Computed values

Calculations on the magnesium gallium tin nitride MgGa2SnN4 (space group #31) (bands: hse06, direction: fastest, kelvin: 300, field: 300, length: 50) with ensemble Monte Carlo (on r²SCAN's valleys corrected by HSE06) yield an electron peak velocity v_peak of 3.18 10⁷ cm/s, a field required for 90% of maximum electron velocity of 120 kV/cm, an electron peak-velocity field of 170 kV/cm, a drop in electron drift velocity from its peak to its value at twice the peak field of 31 %, a v_drift (electrons, F = 300 kV/cm) of 2.46 10⁷ cm/s and an average energy per electron in an electric field of 300 kV/cm of 1.309 eV.

With r²SCAN, we obtain for ZnSeO3 (space group #61) a mean onsite force constant of the zinc atoms of 149 N/m, a mean onsite force constant of the selenium atoms of 540 N/m and a mean onsite force constant of the oxygen atoms of 234 N/m.

Calculations on F_S in magnesium cadmium zinc sulfide Mg2CdZnS4 (space group #121) with r²SCAN with HSE06 band edges yield an unpaired electron count at charge +1 of 0.00, an unpaired electron count at charge 0 of 1 and an unpaired electron count at charge -1 of 0.00.

With SCAN, we obtain for the copper silver aluminum telluride CuAgAl2Te4 (space group #82) (remark: doubtful: it includes the strain energy of another functional's geometry) an E_f of -0.4 eV/atom.

Calculations on the cesium bismuth protactinium oxide Cs2BiPaO6 (space group #225) with r²SCAN shifted to the HSE06 gap yield a linear absorption coefficient (direct transitions, 589 nm) of 0.00 per μm and a maximum theoretical PV efficiency for a 0.5-micrometer-thick absorber (direct absorption only) of 10.3 %.

Calculations on CoPt9Zn2 (space group P4/mmm) with r²SCAN + spin-orbit coupling yield a magnetocrystalline anisotropy coefficient of 1.52 MJ/m³ and a magnetic anisotropy energy (MAE) of 1.7 meV per magnetic atom.

Calculations on S_N in aluminum nitride AlN (in the growth regime where the defect forms most readily) with r²SCAN with HSE06 band edges (remark: further charges may be stable) yield a formation energy (charge +1, Fermi level at VBM) of -1.67 eV.

Calculations on the (001) surface plane of barium strontium rhodium oxide Ba2SrRhO6 (space group #12) (top layer half a plane of Sr, then O) with r²SCAN yield an E_surf of 1.0 J m-2.